Calculated properties

We ran HSE06+D3 on Hg2CdTe3 in Imm2, #44 and found that its cell volume V (12 atoms) is 401.5 Å³ and its volume per atom is 33.46 Å³. We ran MACE-MPA-0 (machine-learned potential) on Co6NiTa2V2 in P3m1, #156 and found that its cell volume V is 139.2 Å³ and its number of formula units Z is 1. When strontium yttrium tantalate in I4/m, #87 is calculated with r²SCAN+rVV10, the cell volume V (Z = 2) is 280.0 Å³. We ran CHGNet 0.3.0 (machine-learned potential) on delafossite silver indium oxide in R-3m, #166 and found that its cell volume V (hexagonal axes, 12 atoms) is 185.8 Å³ and its volume per atom is 15.49 Å³. When indium(II) telluride in I4/mcm, #140 is calculated with r²SCAN+SOC, the cell volume V (Z = 8) is 533.4 Å³. We ran WC on AlGa3O6 in Cm and found that its cell volume V is 207.0 Å³ and its number of atoms in the cell is 20. When HfV2N in P4/nmm, #129 is calculated with r²SCAN+SOC, the cell volume V is 101.8 Å³ and the number of formula units Z is 2. When C22H15Cl2O6P in P1, #1 is calculated with r²SCAN+rVV10, the cell volume V is 509.2 Å³ and the number of atoms in the cell is 46. We ran r²SCAN on AgAlO2 in P63/mmc and found that its cell volume V is 87.98 Å³ and its number of atoms in the cell is 8. When HfTiIr in Imma is calculated with PET-OMat-S (machine-learned potential), the cell volume V (Z = 4) is 208.8 Å³. When Fe7Co2 in P-3m1, #164 is calculated with r²SCAN, the cell volume V (9 atoms) is 102.8 Å³ and the volume per atom is 11.42 Å³. We ran PBE on K2HgTe2 in Ibam, #72 and found that its cell volume V is 804.6 Å³ and its number of formula units Z is 4. When In5BN5Sb in Cm is calculated with PBEsol (remark: doubtful: the cells may differ in a second way, such as a distortion that only some of them made, so their differences needn't come from the stated change), the cell volume V (24 atoms) is 378.9 Å³. We ran r²SCAN+D4 on IrC2O2Cl3 in C2/m, #12 and found that its cell volume V is 623.4 Å³ and its number of formula units Z is 4. We ran PBE on PdNiGe in P4/nmm, #129 and found that its cell volume V is 83.48 Å³, its number of formula units Z is 2 and its volume per atom is 13.91 Å³. When LiDyPb in F-43m is calculated with r²SCAN, the cell volume V (12 atoms) is 288.5 Å³.